Eu(SO4)Cl (P21/c) / DFT (r2SCAN) / magnetic moment 0.86 μB per atom
SnICl (Pmn21) / rev-vdW-DF2 / magnetic moment 0.00 μB per atom
Zr2BeB3 (P-6m2) / DFT (r2SCAN) / magnetic moment 0.00 μB per atom
monoclinic RbNpVO6 (No. 5) / DFT (r2SCAN) / magnetic moment 0.11 μB per atom